HSE gives triclinic Li2Ni3O6 (P-1) a largest unsigned sphere-projected magnetic moment among nickel sites of 0.89 μ_B and a largest unsigned sphere-projected magnetic moment among oxygen sites of 0.14 μ_B.

HSE gives AgFeBrCl3 (P1) a largest unsigned sphere-projected magnetic moment among iron sites of 3.91 μ_B, a largest unsigned sphere-projected magnetic moment among chlorine sites of 0.14 μ_B and a largest unsigned sphere-projected magnetic moment among bromine sites of 0.14 μ_B.

HSE predicts that cubic Fr2KCdF6 (Fm-3m) has a largest unsigned sphere-projected magnetic moment among fluorine sites of 0.26 μ_B and a largest unsigned sphere-projected magnetic moment among cadmium sites of 0.22 μ_B.

HSE predicts that triclinic Sr10Mg4FeMo5O30 (P-1) has a largest unsigned sphere-projected magnetic moment among iron sites of 3.54 μ_B.

HSE gives RuOF2 (P21/c) a largest unsigned sphere-projected magnetic moment among ruthenium sites of 0.87 μ_B and a largest unsigned sphere-projected magnetic moment among oxygen sites of 0.22 μ_B.

HSE predicts that tetragonal K2RhBr2Cl4 (I4/mmm) has a largest unsigned sphere-projected magnetic moment among rhodium sites of 0.66 μ_B.

HSE predicts that monoclinic LiGa4VO8 (C2/m) has a largest unsigned sphere-projected magnetic moment among vanadium sites of 1.54 μ_B.

HSE predicts that rhombohedral Ba4YRe2O12 (R-3m) has a largest unsigned sphere-projected magnetic moment among rhenium sites of 0.22 μ_B.

HSE gives orthorhombic Li2CeCoF8 (Cmmm) a largest unsigned sphere-projected magnetic moment among cobalt sites of 2.62 μ_B.

HSE gives rhombohedral Ag7FeF12 (R-3) a largest unsigned sphere-projected magnetic moment among iron sites of 4.12 μ_B, a largest unsigned sphere-projected magnetic moment among silver sites of 0.26 μ_B and a largest unsigned sphere-projected magnetic moment among fluorine sites of 0.10 μ_B.

HSE gives trigonal RbPbMn2Cl8 (P-3) a largest unsigned sphere-projected magnetic moment among manganese sites of 4.21 μ_B and a largest unsigned sphere-projected magnetic moment among lead sites of 0.14 μ_B.

HSE predicts that orthorhombic Rb2UF6 (rubidium hexafluorouranate(IV)) (Immm) has a largest unsigned sphere-projected magnetic moment among uranium sites of 1.68 μ_B.

HSE predicts that orthorhombic Ag2NiI4 (Fmm2) has a largest unsigned sphere-projected magnetic moment among nickel sites of 1.60 μ_B.

HSE gives Ca2FeSbO6 (I4/m) a largest unsigned sphere-projected magnetic moment among iron sites of 4.04 μ_B.

HSE predicts that CsFeMo2O8 (P-3) has a largest unsigned sphere-projected magnetic moment among iron sites of 4.08 μ_B.

HSE predicts that trigonal Rb3TlMn2Br9 (P-3m1) has a largest unsigned sphere-projected magnetic moment among manganese sites of 4.45 μ_B and a largest unsigned sphere-projected magnetic moment among thallium sites of 0.16 μ_B.